Calculated properties

r²SCAN+D4 gives LuAgSe2 (P-42_1m) a density ρ of 7.89 g/cm^3 and an energy relative to competing phases of 4 meV atom⁻¹. Experiment gives LuAgSe2 (orthorhombic, AgErSe2 type, P212121) a density of 7.64 g/cm³ (X-ray density).
r²SCAN+rVV10 gives CoPtCu2Au7O2 (P3m1) a density ρ of 15.97 g/cm^3, an energy relative to competing phases of 70 meV atom⁻¹, a crystal binding energy relative to isolated atoms of 4.29 eV per atom and an electronic density of states at the Fermi level N(E_F) of 0.35 per eV per atom.
r²SCAN+rVV10 gives U2PS (R-3m) a density ρ of 10.12 g/cm^3, an energy relative to competing phases of -5 meV atom⁻¹, a crystal binding energy relative to isolated atoms of 6.19 eV per atom and an electronic density of states at the Fermi level N(E_F) of 0.68 per eV per atom.
DFT (r2SCAN) predicts that CaNiGe (Pnma) has a density ρ of 5.33 g/cm^3, an energy relative to competing phases of 47 meV atom⁻¹, a crystal binding energy relative to isolated atoms of 4.08 eV per atom and an electronic density of states at the Fermi level N(E_F) of 0.63 per eV per atom.
DFT (r2SCAN) gives Y2PI (P6_3/mmc) (spin-paired calculation) a density ρ of 5.24 g/cm^3, a crystal binding energy relative to isolated atoms of 4.76 eV per atom and an electronic density of states at the Fermi level N(E_F) of 0.23 per eV per atom.
DFT (r2SCAN) gives VO2(R) a density ρ of 4.72 g/cm^3, an energy relative to competing phases of 14 meV atom⁻¹, a crystal binding energy relative to isolated atoms of 6.08 eV per atom and an electronic density of states at the Fermi level N(E_F) of 0.43 per eV per atom. In the lab, it shows a density of 4.65 g/cm³ (tetragonal, theoretical density). In the lab, VO2 (P21/c) shows a cohesive energy of 5.96 eV per atom (heats of formation).
DFT (r2SCAN) predicts that Na3Fe2O2S2 (C2/c) has a density ρ of 3.11 g/cm^3, an energy relative to competing phases of 4 meV atom⁻¹ and a crystal binding energy relative to isolated atoms of 4.06 eV per atom.
r²SCAN+rVV10 predicts that Ru2SeS3 (P2_1) has a density ρ of 6.75 g/cm^3, an energy relative to competing phases of 25 meV atom⁻¹ and a crystal binding energy relative to isolated atoms of 4.89 eV per atom.
DFT (r2SCAN) gives TaCrGe (P-62m) a density ρ of 11.11 g/cm^3, an energy relative to competing phases of 12 meV atom⁻¹, a crystal binding energy relative to isolated atoms of 5.32 eV per atom and an electronic density of states at the Fermi level N(E_F) of 0.59 per eV per atom.
r²SCAN+rVV10 gives CuMnVO4 (Cmcm) a density ρ of 4.92 g/cm^3, an energy relative to competing phases of 39 meV atom⁻¹ and a crystal binding energy relative to isolated atoms of 5.43 eV per atom.
DFT (r2SCAN) predicts that Na4Ba3SrH12 (Pm) has a density ρ of 3.09 g/cm^3, an energy relative to competing phases of 35 meV atom⁻¹ and a crystal binding energy relative to isolated atoms of 2.48 eV per atom.
r²SCAN+rVV10 gives Cs3RbTe4 (Pmc2_1) a density ρ of 4.85 g/cm^3, an energy relative to competing phases of 2 meV atom⁻¹ and a crystal binding energy relative to isolated atoms of 2.73 eV per atom.
r²SCAN+rVV10 gives LuZr2N (P3m1) a density ρ of 8.20 g/cm^3, an energy relative to competing phases of 115 meV atom⁻¹, a crystal binding energy relative to isolated atoms of 6.30 eV per atom and an electronic density of states at the Fermi level N(E_F) of 0.52 per eV per atom.
DFT-LDA gives Sc2Os6C (Fm-3m) a density ρ of 16.70 g/cm^3 and an electronic density of states at the Fermi level N(E_F) of 1.15 per eV per atom.
r²SCAN+rVV10 predicts that HgMoO4 (C2/c) has a density ρ of 7.44 g/cm^3, an energy relative to competing phases of -68 meV atom⁻¹ and a crystal binding energy relative to isolated atoms of 4.64 eV per atom.
DFT (r2SCAN) gives Cs3AgO2 (C2/c) a density ρ of 5.02 g/cm^3 and a crystal binding energy relative to isolated atoms of 2.78 eV per atom.
r²SCAN+D4 predicts that TaMoSe3Br (P3m1) has a density ρ of 7.04 g/cm^3 and an energy relative to competing phases of 57 meV atom⁻¹.
DFT (r2SCAN) gives NaNi3GaO5 (P2/m) a density ρ of 6.06 g/cm^3, an energy relative to competing phases of 32 meV atom⁻¹ and a crystal binding energy relative to isolated atoms of 4.70 eV per atom.
r²SCAN+rVV10 predicts that Pb2HgO3 (C2/c) has a density ρ of 9.25 g/cm^3 and a crystal binding energy relative to isolated atoms of 3.57 eV per atom.
DFT (r2SCAN) gives Ca5MgTi6O18 (Pmc2_1) a density ρ of 4.03 g/cm^3, an energy relative to competing phases of 24 meV atom⁻¹ and a crystal binding energy relative to isolated atoms of 6.43 eV per atom.
DFT (r2SCAN) gives HfNi3 (Pm-3m) a density ρ of 11.67 g/cm^3, an energy relative to competing phases of 34 meV atom⁻¹, a crystal binding energy relative to isolated atoms of 5.55 eV per atom and an electronic density of states at the Fermi level N(E_F) of 0.15 per eV per atom.
DFT (r2SCAN) gives Hf2NiAsP (P6_3/mmc) a density ρ of 10.66 g/cm^3, a crystal binding energy relative to isolated atoms of 5.88 eV per atom and an electronic density of states at the Fermi level N(E_F) of 0.17 per eV per atom.
r²SCAN+rVV10 gives Na2ZnSnSe4 (C2) a density ρ of 4.32 g/cm^3, an energy relative to competing phases of 30 meV atom⁻¹ and a crystal binding energy relative to isolated atoms of 3.17 eV per atom.
DFT (r2SCAN) gives δ1-MoN a density ρ of 9.06 g/cm^3, an energy relative to competing phases of 140 meV atom⁻¹, a crystal binding energy relative to isolated atoms of 5.62 eV per atom and an electronic density of states at the Fermi level N(E_F) of 0.53 per eV per atom. In the lab, MoN (hexagonal) shows a density of 9.2 g/cm³ (298 K).